Computed values

Within PET-OMAD-S+D3(BJ) (machine-learned potential), a sheet of LuOBr (R-3m) (2 layers) is found to have a cleavage energy E$_{cl}$ of 0.4 J/m2.
An ultrathin sheet of NbWSSe$_3$ (Pmn2$_1$) (number of layers: 4) was studied in rVV10, where its cleavage energy E$_{cl}$ equals 0.5 J/m2.
An ultrathin sheet of Cu$_2$TeCl$_6$ (R$\bar{3}$) (1 ML) was studied in SevenNet-0+D3(BJ) (machine-learned potential), where its cleavage energy E$_{cl}$ equals 0.2 J/m2.
Within optB86b-vdW, an ultrathin sheet of ZrS$_2$ (R$\bar{3}$m) (number of layers: 5) is found to have a cleavage energy E$_{cl}$ of 0.4 J/m2.
Within rVV10, an ultrathin sheet of VSn$_2$S$_6$ (R$\bar{3}$) (number of layers: 2) (remark: doubtful: the cells may differ in a second way, such as a distortion that only some of them made, so their differences needn't come from the stated change) is found to have a cleavage energy E$_{cl}$ of 0.3 J/m2.
Within rev-vdW-DF2, a sheet of MgGeO3 (P21/m) (2 layers) is found to have a cleavage energy E$_{cl}$ of 0.4 J/m2.
Within HSE06+D3, an ultrathin sheet of MgMoF$_6$ (C2/m) (number of layers: 2) is found to have a cleavage energy E$_{cl}$ of 0.2 J/m2.
An ultrathin sheet of VSiTe (P4/nmm) (number of layers: 3) was studied in r²SCAN+D3(BJ) (remark: doubtful), where its cleavage energy E$_{cl}$ equals 0.6 J/m2.
Within r²SCAN+D3(BJ), a sheet of Zr3SSe5 (P31m) (1 layer) is found to have a cleavage energy E$_{cl}$ of 0.3 J/m2.
Within rVV10, a sheet of TaNi2Te3 (P21/m) (1 layer) is found to have a cleavage energy E$_{cl}$ of 0.5 J/m2.
Within PET-MAD-S 1.6+D3(BJ) (machine-learned potential), an ultrathin sheet of Al$_3$B$_5$N$_5$P$_3$ (Cm) (1 ML) is found to have a cleavage energy E$_{cl}$ of 0.3 J/m2.
Within rVV10, an ultrathin sheet of BaBi$_2$O$_4$ (R$\bar{3}$m) (number of layers: 3) is found to have a cleavage energy E$_{cl}$ of 0.4 J/m2.
An ultrathin sheet of NbMoS$_3$Se (Pm) (number of layers: 4) was studied in r²SCAN+D3(BJ), where its cleavage energy E$_{cl}$ equals 0.5 J/m2.
Within r²SCAN+D4, an ultrathin sheet of ZnPSeS$_2$ (C2/m) (1 ML) is found to have a cleavage energy E$_{cl}$ of 0.2 J/m2.
An ultrathin sheet of Tl$_2$O$_2$ClBr (Pmm2) (number of layers: 3) was studied in HSE06+D3, where its cleavage energy E$_{cl}$ equals 0.2 J/m2.
An ultrathin sheet of ZrSnS$_2$Se$_2$ (C2/m) (number of layers: 3) was studied in rVV10, where its cleavage energy E$_{cl}$ equals 0.4 J/m2.